Calculated properties

| compound | space group | system | method | κL along a in a single 100 nm grain [W/m·K] | phonon thermal conductivity in the b direction inside one 100 nm grain [W/m·K] | lattice thermal conductivity κL of an individual 100 nm crystallite along the c axis [W/m·K] |
|---|---|---|---|---|---|---|
| TbBi2O4Cl | P4/mmm, tetragonal | at 600 K | r²SCAN | 3.9 | 3.9 | 0.60 |
| BaB2C2 | I4/mcm, tetragonal | at 600 K | r²SCAN | 18 | 18 | 4.1 |